First-principles data

PtInGa (F-43m); PBE; conventional cell volume (12 atoms): 246.3 Å³
SnS (P21/m); PBEsol; conventional cell volume: 91.99 Å³; number of formula units Z: 2
Zr2TiNbN4 (P-6m2); r2SCAN; conventional cell volume (8 atoms): 88.33 Å³
BaRaSe2 (R-3m, no. 166); r²SCANh; conventional cell volume (hexagonal axes): 459.7 Å³; number of formula units Z: 3; volume per atom: 38.31 Å³
GaYTe (P-3m1, no. 164); r²SCAN+rVV10; conventional cell volume: 170.8 Å³; number of formula units Z: 2
cubic SnCaO3; PBEsol; conventional cell volume: 65.12 Å³; number of atoms in the cell: 5
RuB2P6 (P1, no. 1); r2SCAN; conventional cell volume: 124.6 Å³; number of formula units Z: 1
Ga2Fe (Fddd, no. 70); r²SCAN+rVV10; conventional cell volume (24 atoms): 304.2 Å³
NiV6Ge (Pm-3, no. 200); PBEsol; conventional cell volume (8 atoms): 101.1 Å³; volume per atom: 12.64 Å³
KBiS2 (P-3m1); PBEsol; conventional cell volume: 107.5 Å³; number of atoms in the cell: 4
YTh (P4/mmm); optB88-vdW; conventional cell volume: 63.66 Å³; number of formula units Z: 1
TiCoNiGa (F-43m); PBEsol; conventional cell volume: 193.3 Å³; number of formula units Z: 4
CuSnO2 (P4mm, no. 99); PBE+D3; conventional cell volume: 63.41 Å³; number of atoms in the cell: 4; volume per atom: 15.85 Å³
Ti2Na2As2O (I4/mmm, no. 139); r2SCAN; conventional cell volume: 251.6 Å³; number of atoms in the cell: 14; volume per atom: 17.97 Å³
AlCu (R-3m, no. 166); EAM (force field); conventional cell volume (hexagonal axes): 77.89 Å³; number of atoms in the cell: 6; volume per atom: 12.98 Å³
ZrGeO4 (C2/m, no. 12); SevenNet-0+D3(BJ) (machine-learned potential); conventional cell volume: 318.9 Å³; number of atoms in the cell: 24